With DFT-r2SCAN, we obtain for Co12Ca2Si7 (space group P-6) a states at the Fermi level per eV per atom of its element (Ca 3d) of 0.16, a states at the Fermi level per eV per atom of its element (Co 3d) of 0.50 and a states at the Fermi level per eV per atom of its element (Si 3p) of 0.15.